First-principles data

Calculations on nickel disilicide (space group Fm-3m) with PET-OMat-S (machine-learned potential) yield a cell volume V of 160.0 Å³ and a number of formula units Z of 4.

Calculations on mercury difluoride (space group Fm-3m) with PBE yield a cell volume V of 179.8 Å³, a number of atoms in the cell of 12 and a volume per atom of 14.98 Å³.

With r2SCAN, we obtain for CaPdTe (space group P-6m2) a cell volume V of 73.58 Å³ and a number of formula units Z of 1.

With PET-OMAD-S (machine-learned potential), we obtain for V<sub>2</sub>MoSi (space group P4<sub>2</sub>/mmc) a cell volume V (Z = 2) of 105.4 Å³.